According to r²SCAN, rhombohedral Pa3Ca5N8 (space group R-3m) has a mean Ca Bader volume of 12.5 Å^3, a mean Pa Bader volume of 17.1 Å^3 and a mean N Bader volume of 16.4 Å^3.